According to r2SCAN+U, rhombohedral CoMnF4 (space group R-3m) has an energy of formation of -2.62 eV/atom. At the PBEsol level, Hf3Al2 (space group P42/mnm) shows a mean linear thermal expansion at 300 K in the full quasi-harmonic approximation by PBEsol of 9.1 10⁻⁶/K and a share of the other modes' expansion at 300 K that stiffening modes cancel, by PBEsol of 0.0 %. According to r2SCAN, for one domain at 0 K, Li2CdSnS4 (space group I-42m) has a size of the longitudinal piezoelectric coefficient d along c of 0.0 pC/N. According to r2SCAN+U+rVV10, Cs2AgCrCl6 (space group Fm-3m) has a density of 4.06 g/cm³ and an energy above competing phases of -15 meV/atom. According to GFN1-xTB (tight binding), Sb substituting for S (site 4 of 4) in NbW2MoS8 (space group P-6m2) (12.5% Sb) (remark: doubtful: it relaxed to a cell whose proportions differ from the given one's by over 8%) has a density of states within about 0.4 eV of the Fermi level of 0.332 states/eV per atom. According to RPBE, Mo5NiGe2 (space group I4/mcm) (compare: mixture) has a volume in RPBE of 15.00 Å³ per atom and a formation energy in RPBE of -0.076 eV per atom. According to PBEsol, rhombohedral GaAlAsSb (space group R3m) has a lowest optical phonon at the zone centre (negative if imaginary) of 47.84 cm⁻¹. When CdF2 (Fm-3m) is measured, the band gap is 8.0 eV (approximate). According to GW (G0W0 from PBE), fluorite cadmium difluoride has a computed band gap of 5.47 eV.